Calculated properties

## lanthanum gallium garnet (La3Ga5O12) [Ia-3d]
r2SCAN meta-GGA results
√⟨u²⟩ per Cartesian component for La at 298 K: 0.066 angstrom
√⟨u²⟩ per Cartesian component for Ga at 298 K: 0.064 angstrom
√⟨u²⟩ per Cartesian component for O at 298 K: 0.074 angstrom

## SrScIrO6 [P312]
r2SCAN meta-GGA results
√⟨u²⟩ per Cartesian component for Sr at 298 K: 0.097 angstrom
√⟨u²⟩ per Cartesian component for Sc at 298 K: 0.093 angstrom
√⟨u²⟩ per Cartesian component for Ir at 298 K: 0.078 angstrom
√⟨u²⟩ per Cartesian component for O at 298 K: 0.105 angstrom